{"formula": "rhombohedral MgCoO2", "sg": "R3m", "xc": "PET-OMat-S (machine-learned potential)", "remark": "not the ground state", "unit cell volume (hexagonal axes) [Å³]": 294.9, "number of atoms in the cell": 24}